Computed values

Fm-3m NaF(100) on R-3m LaCuO2(11-20), fit 2; r2SCAN+rVV10; ideal work of separation (W_sep) 0.511 J/m2; shortest film–substrate distance 2.41 Å; dipole potential step across the interface -0.179 eV